Y6MgSi2S14 (P3, No. 143) was studied in r2SCAN meta-GGA, where its strongest infrared line equals 275 cm-1, its strongest infrared line's intensity equals 2488 km/mol, its total infrared intensity equals 12299 km/mol and its highest polar longitudinal frequency equals 581 cm-1. Within r2SCAN with HSE06 band edges, a substitutional Ni impurity at the Li site (NiLi) in Li2CdSiS4 (Pmn21, No. 31) (remark: further charges may be stable) is found to have an emission width at 300 K (electron capture at charge +1) of 0.35 eV. Mn4P6N12S (I-43m) was studied in r2SCAN shifted to the HSE06 gap, where its onset of direct absorption at 10 per μm equals 5.41 eV, its direct absorption at 589 nm equals 0.00 per μm and its efficiency of an ideal solar cell 0.5 μm thick by direct absorption equals 0.0 %. La2ScAlO (P4/mmm, No. 123) was studied in r2SCAN meta-GGA, where its mean interband ε2 from 800 to 2500 nm equals 32. Rb2U3S6 (C2/m) was studied in r2SCAN+rVV10, where its energy of formation equals -1.79 eV per atom. Within r2SCAN meta-GGA, a substitutional Sb impurity at the Hg site (SbHg) (site 1 of 2) in MgHg2Zn2Te5 (R3m, No. 160) (substitution level 1/8) is found to have a lattice constant a of 4.495 Å, a lattice constant c of 56.21 Å, a mean distance from the doped site to its 4 nearest neighbours of 3.038 Å and a change in volume per atom of 1.528 %. Within r2SCAN meta-GGA, a FeAlGe(110) slab (I4mm, No. 107) is found to have a work function of 4.26 eV. Sc4Ir2Pd (R-3m) was studied in r2SCAN meta-GGA, where its electrons per atom (filled shells, Sc 3d) equals 1.8, its band centre from the Fermi level (filled shells, Sc 3d) equals -2.31 eV, its electrons per atom (filled shells, Ir 5d) equals 8.2, its band centre from the Fermi level (filled shells, Ir 5d) equals -2.83 eV, its electrons per atom (filled shells, Pd 4d) equals 9.3 and its band centre from the Fermi level (filled shells, Pd 4d) equals -3.74 eV.